First-principles data

| formula | theory | work of separation [J/m²] | shortest distance across [Å] | interface dipole [eV] |
|---|---|---|---|---|
| film of cubic C (100) on NaInS2 (10-14) | r2SCAN+rVV10 | 1.01 | 1.83 | 1.66 |